Simulation summary

compound & space group & functional & magnetic moment [μ_B/atom] \\
\hline
Rb2HgF4 & I4/mmm, #139 & r²SCAN+rVV10 & 0.00 \\
HfFe3Ir8 & P-62m, #189 & r2SCAN meta-GGA & 0.00 \\
Si2O3F2 & P321, #150 & GGA-PBE & 0.00 \\
Gd6CoBi2 & P-62m, #189 & r2SCAN meta-GGA & 5.30 \\
K2Li2Th3P4 & R-3m & r²SCAN+rVV10 & 0.00 \\
Cu2MgSnS4 & I-42m, #121 & r2SCAN meta-GGA & 0.00 \\
Na11Li(PO4)4 & P-42_1c, #114 & r2SCAN meta-GGA & 0.00 \\
LaPdP & P6_3/mmc, #194 & optB86b-vdW & 0.00 \\
SiAsH & P21/m & HSE06+D3 & 0.00 \\
Na2CdO2 & C2, #5 & HSE06 hybrid DFT & 0.00 \\
Ni3Mn4ThO12 & Im-3, #204 & r2SCAN meta-GGA & 0.40 \\
TlCu2S2 & I4/mmm, #139 & HSEsol & 0.00 \\
LaBi2O4Cl & R-3m, #166 & r2SCAN meta-GGA & 0.00 \\
Y2Ir5P2 & R-3m, #166 & r2SCAN meta-GGA & 0.00 \\
SnSe & R-3m, #166 & vdW-DF-cx & 0.00 \\
MgVO3 & C2/m & r2SCAN meta-GGA & 0.00 \\
1T-ZrS2 & P-3m1, #164 & r²SCAN+D4 & 0.00 \\
TlAuBr4 & C2/c, #15 & r²SCAN+rVV10 & 0.00 \\
CaLuSe2 & R-3m, #166 & r2SCAN meta-GGA & 0.00 \\
Gd2AlBC2 & R-3m, #166 & r2SCAN meta-GGA & 0.00 \\
NaBeN & P-6m2, #187 & r²SCAN+rVV10 & 0.00 \\
SrYNI2 & C2/m & r²SCAN+rVV10 & 0.00 \\
YRu3B2 & P6/mmm & GGA-PBE & 0.00 \\
ordered Ta1.5Nb0.5N3 & Cmm2, #35 & r2SCAN meta-GGA & 0.00 \\
Ca3InTeI5 & R3m, #160 & optB86b-vdW & 0.00 \\
Na5InS4 & Pmn2_1, #31 & r2SCAN meta-GGA & 0.00 \\
Mo2Pb9S4 & P-3m1 & r²SCAN+rVV10 & 0.00 \\
AcGaO3 & R-3c & HSE06 hybrid DFT & 0.00 \\
KC2N3 & R3, #146 & r2SCAN meta-GGA & 0.00 \\
CaPtSn & Pnma, #62 & r²SCAN+rVV10 & 0.00 \\
LaCuOS & P4/nmm, #129 & GGA-PBE & 0.00 \\
Mg3Sn & P6_3/mmc, #194 & r2SCAN meta-GGA & 0.00 \\